First-principles data

According to HSE, C26H6F10N2 (P-1) has a calculated band gap of 3.48 eV.
At the HSE level, SrSnS2 (Pmc21) shows a calculated band gap of 0.88 eV.
At the r2SCAN+rVV10 level, Zn3TeO4Se2 (P4mm) shows a calculated band gap of 0.00 eV.
According to HSE, LaCoNiAs2 (P4/nmm) has a calculated band gap of 0.00 eV.